DFT (r2SCAN) predicts that monoclinic Mo3Y2O12 in #15 has a cell volume V of 909.2 Å³, a number of formula units Z of 4 and a volume per atom of 13.37 Å³. DFT (LDA) gives MgGeO3 ilmenite a volume of the unit cell (hexagonal axes, 30 atoms) of 285.7 Å³.